Calculated properties

Compound	Space group	System	Method	Result
rhombohedral FeF3	R-3c	at 300 K	r²SCAN+U	lattice thermal conductivity κ<sub>L</sub> in the a direction 5.6 W m-1 K-1; lattice thermal conductivity along the b axis 5.6 W m-1 K-1; κ<sub>ph</sub> ∥ c 8.3 W m-1 K-1
monoclinic C<sub>3</sub>H<sub>5</sub>ClCu<sub>2</sub>N<sub>4</sub>S	C2/c	-	r²SCAN+rVV10	stiffness coefficient c<sub>11</sub> 71.2 GPa; stiffness coefficient c<sub>12</sub> 19.7 GPa; stiffness coefficient c<sub>13</sub> 19.9 GPa; stiffness coefficient c<sub>22</sub> 31.7 GPa; stiffness coefficient c<sub>23</sub> 23.8 GPa; stiffness coefficient c<sub>33</sub> 58.1 GPa
cubic K<sub>2</sub>NiF<sub>6</sub> (potassium hexafluoronickelate(IV))	Fm-3m	-	r²SCAN+U	average Bader volume per K atom 18.2 Å³; average Bader volume per Ni atom 6.0 Å³; average Bader volume per F atom 14.4 Å³
orthorhombic ordered Ga<sub>0.25</sub>Al<sub>0.75</sub>N	Amm2	-0.5% (001) biaxial strain	DFT (r2SCAN)	V/N 10.6 Å³/atom